Computed values

r2SCAN gives MgGa2S4 in I-4 a cell volume V of 311.2 Å³, a number of formula units Z of 2 and a volume per atom of 22.23 Å³.